Computed values

According to r2SCAN meta-GGA, tetragonal Ca1 Ga4 Sc3 [#123] has a cell volume (8 atoms) of 158.2 Å³ and a volume per atom of 19.78 Å³.